Simulation summary

strained cells' levels (r2SCAN, without spin-orbit coupling) run on ordered Cd₀.₂₅Zn₀.₇₅Te in #215 finished: CBM deformation potential E_def = 6.5 eV
strained cells' levels (r2SCAN, without spin-orbit coupling) run on LaYO₂(O₂) in #8 finished: CBM deformation potential E_def = 1.2 eV
strained cells' levels (r2SCAN, without spin-orbit coupling) run on ScGa(BO₃)₂ in #148 finished: CBM deformation potential E_def = 4.5 eV
strained cells' levels (r2SCAN, without spin-orbit coupling) run on BiInSnGeTe₆ in #146, temperature: 900, bands: hse06, carriers: electrons, doping: 19 finished: CBM deformation potential E_def = 1.2 eV
strained cells' levels (r2SCAN, without spin-orbit coupling) run on CdZnSb3As in P41, temperature: 600, bands: hse06, carriers: electrons, doping: 19 finished: CBM deformation potential E_def = 1.4 eV
strained cells' levels (r2SCAN, without spin-orbit coupling) run on Ca₂BiO₂(AsO₄) in #36 finished: CBM deformation potential E_def = 2.2 eV
strained cells' levels (r2SCAN, without spin-orbit coupling) run on Zn2SnSb2I2 in P-4m2, temperature: 600, bands: hse06, carriers: electrons, doping: 19 finished: CBM deformation potential E_def = 3.0 eV